r2SCAN run on monoclinic Cr1 Pd1 Pt3 (#8) finished: unit-cell volume = 149.5 Å³, number of atoms in the cell = 10